monoclinic BaZn(SeO3)2 in P2_1/c; r2SCAN + spin-orbit coupling; valence spin splitting: 0.00 meV; valence spin splitting coefficient α: 0.00 eV Å; conduction spin splitting: 0.00 meV; conduction spin splitting coefficient α: 0.00 eV Å
PKU-5 (Al4B6O15); r2SCAN; formation energy: -2.88 eV/atom